DFT results

HfZr2C2 (P3m1) by PBEsol -> formation energy -0.79 eV/atom
rutile SnO2 (P42/mnm) by BEEF-vdW -> formation energy -1.63 eV/atom; vs experiment: formation enthalpy = -138.8 kcal/mol (rutile)
L21 ScPd2In by BEEF-vdW -> formation energy -0.80 eV/atom
Ge3(PO4)F3 (R3, no. 146) by r2SCAN -> formation energy -1.99 eV/atom
RaSiO3 (P-1) by r2SCAN -> formation energy -3.14 eV/atom
NaCd3O4 (Pm-3m, no. 221) by r2SCAN -> formation energy -1.18 eV/atom
ilmenite NaBiO3 (R-3) by r2SCAN -> formation energy -1.28 eV/atom
TiAuIn2 (P4/mmm, no. 123) by BLYP -> formation energy -0.09 eV/atom
V5RuGe2 (P-4m2, no. 115) by WC (remark: doubtful: it includes the strain energy of another functional's geometry) -> formation energy -0.45 eV/atom
Nb2RhZn (Pmmm, no. 47) by r2SCAN -> formation energy -0.30 eV/atom
C13H16Br2Zr (P-1) by r2SCAN+rVV10 -> formation energy -0.20 eV/atom
RuOClF (Imm2, no. 44) by r2SCAN+rVV10 -> formation energy -1.30 eV/atom
wurtzite ZnSe (P63mc, no. 186) by RPA@r2SCAN -> formation energy -0.90 eV/atom; vs experiment: ZnSe (F-43m): formation enthalpy = -163 kJ/mol (298 K)
Ba6As3P (Cm, no. 8) by PBEsol -> formation energy -1.04 eV/atom
MnFe3B2 (Fdd2, no. 43) by r2SCAN -> formation energy -0.23 eV/atom
NiCO3 (R-3c, no. 167) by LAK -> formation energy -1.55 eV/atom; vs experiment: formation enthalpy = -664 kJ/mol (298 K)